Computed values

[PBEsol] In2AlN2P (#44): volume of the unit cell (12 atoms) = 198.4 Å³
[PBE] B2 YMg: unit-cell volume (2 atoms) = 54.96 Å³
[r2SCAN] Nb2Ga10Ca9Si6O42 (#1): unit cell volume = 845.2 Å³, number of atoms in the cell = 69
[r2SCAN+rVV10] ordered RbI0.2Br0.8 (#71): cell volume V (20 atoms) = 836.8 Å³, volume per atom = 41.84 Å³
[PET-OMat-S (machine-learned potential)] manganese cobalt oxide Mn2CoO3 (#71): unit cell volume (12 atoms) = 131.5 Å³
[PET-OMat-S (machine-learned potential)] rubidium strontium antimonide RbSrSb (#129): unit cell volume = 279.7 Å³, number of formula units Z = 2
[PBE] ordered Cs3OI0.5Cl0.5 (#187): volume of the unit cell (10 atoms) = 415.3 Å³
[r2SCAN+rVV10] Ge2WSe7 (#3): conventional cell volume = 2128 Å³, number of atoms in the cell = 80
[r2SCAN+rVV10] C10H14Cl6N4Sn (#2): conventional cell volume (35 atoms) = 430.9 Å³
[r2SCAN+U] lithium nickel iron oxide Li3NiFe2O6 (#2): volume of the unit cell (12 atoms) = 106.9 Å³
[r2SCAN+rVV10] cesium uranium sulfide CsUS3 (#221): unit cell volume = 142.2 Å³, number of formula units Z = 1
[r2SCAN] ZrNiIr (P63/mmc): unit cell volume (6 atoms) = 89.76 Å³
[GFN1-xTB (tight binding)] Ge3Si2C (#44): cell volume (Z = 2) = 229.1 Å³, volume per atom = 19.09 Å³
[r2SCAN] Zn2OS (#59): unit cell volume = 108.6 Å³, number of atoms in the cell = 8, volume per atom = 13.57 Å³
[SevenNet-l3i5 (machine-learned potential)] NaLuBi2O6 (R3): cell volume (hexagonal axes, 30 atoms) = 452.2 Å³
[r2SCAN] La3YSc4O12 (Pm): unit-cell volume = 261.4 Å³, number of atoms in the cell = 20
[r2SCAN] LaLuCu2O5 (Cm): unit cell volume (18 atoms) = 232.0 Å³
[r2SCAN] K3MnGa2O10H4 (#1): unit cell volume = 286.0 Å³, number of formula units Z = 1, volume per atom = 14.30 Å³
[PET-OMat-S (machine-learned potential)] Au3In (Pmmn): cell volume V = 150.8 Å³, number of atoms in the cell = 8
[PBEsol] tantalum nickel boride TaNiB2 (#12): volume of the unit cell = 151.0 Å³, number of atoms in the cell = 16
[PBE] bismuth scandium oxide BiScO3 (#140): unit-cell volume (Z = 4) = 266.2 Å³
[Stillinger-Weber (force field)] open-framework Si (Si24): cell volume (24 atoms) = 530.3 Å³
[r2SCAN] CaRbPO4 (#11): volume of the unit cell (Z = 2) = 223.2 Å³
[LAK] NbRu5Al4 intermetallic (#123): conventional cell volume = 143.4 Å³, number of formula units Z = 1, volume per atom = 14.34 Å³
[SG4] ordered Ba1.5Sr0.5CoPdN (#69): cell volume V = 854.6 Å³, number of atoms in the cell = 40, volume per atom = 21.36 Å³
[r2SCAN] In3GaBi4 intermetallic (#215): volume of the unit cell = 295.1 Å³, number of formula units Z = 1, volume per atom = 36.88 Å³
[PET-OMat-S (machine-learned potential)] barium chromium antimonide BaCrSb2 (#139): volume of the conventional unit cell (Z = 4) = 499.0 Å³
[vdW-DF3-opt1] ScAgNiSn intermetallic (#216): unit cell volume = 268.2 Å³, number of atoms in the cell = 16, volume per atom = 16.76 Å³
[r2SCAN] titanium iron aluminum antimonide Ti3Fe3AlSb3 (#44): cell volume (Z = 2) = 319.8 Å³
[PBEsol] KO4Cl (#137): conventional cell volume (12 atoms) = 192.1 Å³, volume per atom = 16.01 Å³
[r2SCAN+D3(BJ)] Cd2Cu intermetallic (#139): unit cell volume = 102.8 Å³, number of atoms in the cell = 6, volume per atom = 17.14 Å³
[PET-OMat-S (machine-learned potential)] palladium nickel silicide PdNiSi2 (#4): conventional cell volume (8 atoms) = 104.2 Å³